{"compound": "SiSe2", "space_group": "#122", "system": "Se self-interstitial (Se_i)", "method": "r²SCAN+rVV10 with HSE06 band edges", "remark": "further charges may be stable", "transition level above valence band (+2/+1) [eV]": 0.28, "transition level below conduction band (+2/+1) [eV]": 2.99, "transition level above valence band (+1/0) [eV]": 0.39, "transition level below conduction band (+1/0) [eV]": 2.88, "transition level above valence band (0/-2) [eV]": 2.96, "transition level below conduction band (0/-2) [eV]": 0.31}
{"compound": "AgPd3Zr2", "space_group": "#99", "method": "MACE-MPA-0 (machine-learned potential)", "remark": "without LO-TO splitting", "highest zone-center phonon frequency [cm-1]": 184}
{"compound": "Cu3BaSi2", "space_group": "#63", "method": "r2SCAN", "density [g/cm³]": 6.23, "energy above competing phases [meV/atom]": 64, "cohesive energy [eV/atom]": 4.08, "states at Fermi level [per eV per atom]": 0.36}
{"compound": "AlCu8", "space_group": "#139", "method": "r2SCAN", "volume [Å³/atom]": 11.7}
{"compound": "Ti5Y", "space_group": "#189", "method": "r2SCAN", "volume [Å³/atom]": 19.7}
{"compound": "La2NSeF", "space_group": "C2/m", "method": "PBEsol", "remark": "doubtful", "hole mass (harmonic mean over directions) [m_e]": 1.561}
{"compound": "berthierite (FeSb2S4)", "space_group": "Pnma", "method": "HSE06, on the structure from r²SCAN, of the electrons alone, at long wavelengths", "birefringence": 0.570, "refractive index": 3.095}
{"compound": "Al3Ag4", "space_group": "#12", "method": "r2SCAN", "width of hyperbolic range [eV]": 0.00, "mean interband ε2 from 800 to 2500 nm": 56}
{"compound": "HfTi2S6", "space_group": "P-31m", "system": "at 300 K", "method": "r²SCAN+rVV10", "frequency below which heat is carried (50%) [cm-1]": 36, "frequency below which heat is carried (90%) [cm-1]": 91}
{"compound": "Al2Tm3", "space_group": "#136", "system": "(100) surface plane, top layer 2 Al, then Tm", "method": "r2SCAN", "work function [eV]": 3.56}
{"compound": "GeO2", "system": "Zn migration by the interstitial mechanism, α-quartz, charge +2", "method": "RPA+ on r²SCAN's orbitals", "remark": "this method missed its lab check", "migration barrier (along [0 0 1]) [eV]": 0.21}
{"compound": "In3Gd", "space_group": "#221", "system": "(110) surface plane, top layer 2 In, then GdIn", "method": "r2SCAN", "work function [eV]": 4.02}
{"compound": "Zr3Cu4Zn2", "space_group": "P-3m1", "method": "r2SCAN", "width of hyperbolic range [eV]": 0.00, "mean interband ε2 from 800 to 2500 nm": 41}
{"compound": "Eu4As2O", "space_group": "I4/mmm", "method": "r²SCAN+rVV10", "interband ε2 (0.5 eV)": 17, "interband ε2 (0.75 eV)": 18, "interband ε2 (1 eV)": 13, "interband ε2 (1.25 eV)": 7.6, "interband ε2 (1.5 eV)": 5.4, "interband ε2 (2 eV)": 4.1}
{"compound": "GaZrSc", "space_group": "#69", "method": "r2SCAN", "net magnetic moment [μB/atom]": 0.00}
{"compound": "LaCaNa6Te2", "space_group": "#129", "method": "r2SCAN", "lowest plasma frequency of any direction [eV]": 1.10, "highest plasma frequency of any direction [eV]": 3.19, "plasma frequency along a [eV]": 3.19, "plasma frequency along b [eV]": 3.19, "plasma frequency along c [eV]": 1.10, "root-mean-square Fermi velocity [10⁵ m/s]": 4.71}